First-principles data

According to full matrix elements in PBEsol, on HSE06's bands, Ga3InN4 (I-42m) (carriers: electrons) has a full-matrix-element electron mobility of 2400 cm²/Vs.

At the full matrix elements in PBEsol, on HSE06's bands level, Cd2P2Se6 (cadmium phosphorus triselenide) (R-3) shows a full-matrix-element electron mobility of 230 cm²/Vs.